Computed values

| formula | symmetry | system | method | remark | result |
|---|---|---|---|---|---|
| B$_{4}$C$_{3}$Rh$_{4}$Y$_{3}$ | #139 | - | r2SCAN meta-GGA | - | absorption of a small sphere in water (400 to 700 nm) 18 μm²/μm³; absorption of a small sphere in water (700 to 1350 nm) 6.7 μm²/μm³ |
| As$_{4}$HfNi$_{2}$Pd$_{2}$Ti$_{2}$ | #6 | - | r2SCAN meta-GGA | - | shear modulus 61.3 GPa; Young's modulus 161 GPa; Poisson ratio 0.31; density 8.49 g/cm³; hydrostatic bulk modulus 143 GPa; universal anisotropy index 0.16 |
| Ba$_{5}$FGe$_{3}$ | #140 | - | r2SCAN meta-GGA | - | unscreened plasma energy of free electrons 1.73 eV; least unscreened plasma energy over polarisations 0.78 eV; lowest plasmon 8.82 eV; sunlight absorbed by an opaque piece 60 %; daylight through a 10 nm film 33 %; width of hyperbolic range 0.15 eV |
| AgGa$_{3}$Zr$_{5}$ | #193 | - | r2SCAN meta-GGA | - | magnetic moment 0.00 μB/atom |
| Ca2Pt5Ag5 | Pmmm | - | r2SCAN meta-GGA | - | reflectance (450 nm) 56 %; reflectance (550 nm) 59 %; reflectance (633 nm) 61 %; reflectance (650 nm) 61 % |
| wurtzite AlN | #186 | yttrium on the aluminum site adjacent to a vacant aluminum site ($\mathrm{Y_{Al}}$–$\mathrm{Va_{Al}}$) | HSE06 hybrid DFT | Y_Al–v_Al can rearrange into a lower defect; another spin is within 0.1 eV | net spin moment (charge 0) 3 μB |
| C$_{14}$H$_{19}$BO$_{4}$ | #4 | - | r²SCAN+rVV10 | - | formation energy -0.35 eV/atom |
| KBaB5O9 | P21/c | - | r²SCAN shifted to the HSE06 gap | - | refractive index at 589 nm (along b) 1.57; refractive index at 589 nm (at 42° from a) 1.59; refractive index at 589 nm (at 45° from c) 1.60 |
| F$_{8}$GaLi$_{2}$Mo | #65 | - | HSE06 hybrid DFT | - | sizes of the largest moments within atomic spheres (Mo) 1.69 μB |
| K$_{2}$O$_{5}$Te$_{2}$ | #14 | - | r²SCAN shifted to the HSE06 gap | - | refractive index at long wavelengths 1.87; electronic permittivity 3.50; refractive index at 589 nm 1.92; birefringence at long wavelengths 0.088; birefringence at 589 nm 0.097; Abbe number 26 |
| C$_{3}$S$_{2}$Y$_{6}$ | #12 | - | r2SCAN meta-GGA | - | elastic constant (C44) 65.0 GPa; elastic constant (C55) 67.0 GPa; elastic constant (C66) 69.3 GPa; elastic constant (C15) -10.1 GPa; elastic constant (C25) 11.5 GPa; elastic constant (C35) 0.7 GPa |
| Cu$_{4}$LaP$_{3}$ | #129 | - | r2SCAN meta-GGA | - | unscreened plasma energy of free electrons 3.05 eV; least unscreened plasma energy over polarisations 2.64 eV; lowest plasmon 16.36 eV; sunlight absorbed by an opaque piece 53 %; daylight through a 10 nm film 20 %; width of hyperbolic range 0.00 eV |
| AlCa | #59 | - | r2SCAN meta-GGA | - | permittivity at 633 nm (ε1) -5.4; permittivity at 633 nm (ε2) 19 |
| F$_{11}$RbTc$_{2}$ | #72 | - | r2SCAN meta-GGA | - | magnetic moment 0.00 μB/atom |
| IrSi$_{3}$Tb | #107 | holes | r²SCAN + spin-orbit coupling | The undoped crystal's own electrons and holes change the coefficient by 10 μV/K or more up to 10²¹ per cm³ at 300 K, up to 10²¹ at 600 K and up to 10²¹ at 900 K, and the second set's often at heavier doping and lower temperature too. Those values hang on the overlap, and on giving electrons and holes the same relaxation time. In the DFT code and without spin-orbit coupling, HSE06 gives these bands no gap | Seebeck coefficient at 900 K (doping 1e+18 per cm³) 5 μV/K; Seebeck coefficient at 900 K (doping 1e+19 per cm³) 5 μV/K; Seebeck coefficient at 900 K (doping 1e+20 per cm³) 5 μV/K; Seebeck coefficient at 900 K (doping 1e+21 per cm³) 6 μV/K |
| Ag$_{2}$O$_{2}$Pd | #12 | - | r2SCAN meta-GGA | - | bulk over shear modulus 4.64; longitudinal sound speed 3.89 km/s; transverse sound speed 1.59 km/s; mean sound speed 1.80 km/s; Debye temperature 225 K; minimum lattice thermal conductivity 0.69 W/(m K) |
| Ba2CuO3 | Immm | - | r²SCAN+rVV10 | - | volume 16.8 Å³/atom |
| CaAg4As2 | R-3m | - | r2SCAN meta-GGA | - | plasma frequency 1.70 eV; rms Fermi velocity 4.93 ×10⁵ m/s; resistivity times mean free path 88.3 ×10⁻¹⁶ Ω m²; lowest plasma frequency 1.68 eV; highest plasma frequency 1.74 eV; resistivity times mean free path along best axis 85.1 ×10⁻¹⁶ Ω m² |
| Cl$_{4}$F$_{2}$OsTl$_{2}$ | #12 | - | r²SCAN+rVV10 | - | electron mass (at 23° from [101]) 9.6 m_e; electron mass (along b) 10 m_e; electron mass (at 14° from [10−1]) 49 m_e |
| RbBiSiS4 | P21/c | - | r²SCAN+rVV10 and r²SCAN | - | electron Frohlich coupling 2.70; electron polaron binding 63 meV; electron polaron mass 1.1 m_e; hole Frohlich coupling 4.21; hole polaron binding 103 meV; hole polaron mass 4.9 m_e |
| Pt6SnPb5 | R32 | -2.25% biaxial strain in the (0001) plane, other dimensions held | PET-MAD-S 1.6 (machine-learned potential) | - | energy relative to the unstrained cell 15.12 meV/atom; mean in-plane stress, positive in tension -5.135 GPa |
| AuBaGe$_{3}$Sr | #69 | - | r2SCAN meta-GGA | - | quadrupole coupling size (Sr) 3.07 MHz; highest NQR line (Sr) 0.512 MHz |
| C$_{6}$H$_{6}$ClN | #11 | - | r²SCAN+D3(BJ) | - | formation energy -0.11 eV/atom |
| NbTe$_{4}$ | #124 | - | HSE06 + spin-orbit coupling | - | undoped Seebeck coefficient (a, 300 K) -18 μV/K; undoped Seebeck coefficient (a, 600 K) -32 μV/K; undoped Seebeck coefficient (a, 900 K) -42 μV/K; undoped Seebeck coefficient (c, 300 K) 1 μV/K; undoped Seebeck coefficient (c, 600 K) 2 μV/K; undoped Seebeck coefficient (c, 900 K) 4 μV/K |